First-principles data

At the PBEsol level, the (001) surface of NiHfAs2 in Pnma (19.4 Å film) shows a surface formation energy of 1.6 J/m².

According to r2SCAN, Cu2Ge2AsP3 in C2 has an unscreened free-carrier plasma energy ħω_p of 4.16 eV, a minimum Drude plasma frequency over polarization directions of 4.10 eV, a position of the lowest plasmon resonance of 18.00 eV, a fraction of incident sunlight absorbed by an opaque specimen of 53 %, a daylight transmission at 10 nm thickness of 64 % and a width of the hyperbolic region of 0.00 eV.

At the HSE06 level, monoclinic Hf3Ti2Nb5O15N5 in P2_1 shows an E_f of -2.6 eV/atom.

At the PBEsol level, Cd3MnSe4 in R3m (remark: not the ground state) shows a bulk modulus B of 53 GPa.